Simulation summary

With r2SCAN+rVV10 with HSE06 band edges, we obtain for selenium on the chlorine site in C21H14BrClN2 (P-1, No. 2) a zero-phonon line energy E_ZPL for capture of a hole by the defect with charge -1 of 2.27 eV, a Franck-Condon shift dFC for capture of a hole by a center of charge -1 of 0.13 eV, an average phonon energy for hole capture in charge state -1 of 81 meV, a crossing-point barrier for nonradiative multiphonon hole capture by the center in charge state -1 of 8.44 eV, a vertical emission energy for radiative hole capture by the -1 state of 2.13 eV and a PL band width W(300 K) for hole capture by the -1 state of 0.26 eV. Calculations on a neutral vacant tellurium site in Ba3KSbTe2 (Cc, No. 9) (Te-rich regime) with r2SCAN+rVV10 yield a formation energy E_f of 4.6 eV. Calculations on a random alloy of Ni0.875Zn0.125O (Fm-3m) with r2SCAN+U yield an atomic volume of 9 Å^3/atom. Calculations on the Ni-Pt compound Ni8Pt (I4/mmm, No. 139) with r²SCAN yield a mean imaginary part of the interband dielectric function from 800 to 2500 nm of 34. With HSE12s+SOC, we obtain for In2Cu2NiAuTa2 (P-4m2, No. 115) a density of states within about 0.2 eV of the Fermi energy of 0.364 states/eV per atom. With r2SCANh, we obtain for Fe2BP3O12 (P63/m, No. 176) a spin moment of iron of 4.01 μB. With r2SCAN+rVV10, we obtain for K2Er2NpSe6 (C2/m) a maximum atomic-sphere spin moment excluding 4f moments of 3.05 μB. Calculations on LiIn2AlCl6 (lithium indium aluminum chloride) (Fm-3m, No. 225) with LDA (VWN) yield a conduction-band effective mass of 0.40 m0. With r2SCANh, we obtain for CrTiMoO6 (chromium titanium molybdenum oxide) (P42nm, No. 102) a formation energy from the elements of -2.6 eV atom⁻¹. With r²SCAN, we obtain for RbLaGeC4N8 (I-4, No. 82) an electron DOS effective mass of 1.2 m0, a CB effective density of states at 300 K of 3.3e+19 cm⁻³, an energy separation to the next conduction band of 0.46 eV, a hole effective mass mh* of 1.6 m0, a mdh* of 1.6 m0 and an effective valence band density of states (300 K) of 4.9e+19 cm⁻³. Calculations on the Pu-Pd-In compound PuPdIn (P63/mmc, No. 194) with r²SCAN yield a Pu 6d PDOS per atom integrated over occupied states of 2.5, a barycentre of the filled part of the Pu 6d band referenced to the Fermi energy of -2.67 eV, a Pu 5f PDOS per atom integrated over occupied states of 5.4, a barycentre of the filled part of the Pu 5f band referenced to the Fermi energy of -1.13 eV, a Pd 4d PDOS per atom integrated over occupied states of 9.2 and a barycentre of the filled part of the Pd 4d band referenced to the Fermi energy of -3.04 eV. Calculations on fluorine on the oxygen site in tricalcium tungstate (Ca3WO6) (P21/c, No. 14) (crystallographic site 4e at (0.26, 0.73, 0.43), synthesis conditions most favoring the defect) with r2SCAN with HSE06 band edges (remark: further charges may be stable) yield a defect formation energy of the +1 charge state for EF at the valence band edge of -3.02 eV and a defect formation energy of the 0 charge state for EF at the valence band edge of 0.85 eV. Calculations on InSiS3 (P-31m, No. 162) with SevenNet-l3i5+D3(BJ) (machine-learned potential) yield a Hill shear modulus of 18.31 GPa, a Young's modulus E in the Hill approximation of 46.70 GPa, a c11 of 97.41 GPa, a c12 of 34.39 GPa, a c13 of 9.86 GPa and a c33 of 43.36 GPa. With r²SCAN, we obtain for the La-Mg-Ga compound La2MgGa7 (P-4m2, No. 115) a relative increase in electrical resistivity with temperature at 300 K of 0.35 % per K, a ρ(77 K) of 9.1 micro-ohm cm, a resistivity of a 8 nm nanowire along the most favorable of the three axes at 300 K of 60 micro-ohm cm, a current-weighted carrier mean free path ℓ (300 K) of 3.9 nm, a Drude momentum relaxation time at 300 K of 5.7 fs and an electronic contribution to the thermal conductivity at 300 K (Wiedemann–Franz law) of 16 W/mK. Calculations on glassy SiN (atomic ratio Si:N = 59:41, density 2.867 g/cm³) with r2SCAN+rVV10 (remark: a learned potential made the glass; this method failed its lab check; its conductivities tend to be low) yield a vibrational thermal conductivity at 600 K in the Allen–Feldman model of 1.23 W/mK. Calculations on C13H13CuKN2O3S (P-1, No. 2) with r2SCAN+rVV10 yield a Pugh ratio (K/G) of 2.47, a longitudinal elastic wave velocity (vl) of 3.63 km/s, a shear sound velocity of 1.86 km/s, an average speed of sound of 2.09 km/s, a θ_Debye of 286 K and a minimum lattice thermal conductivity of 0.87 W/mK.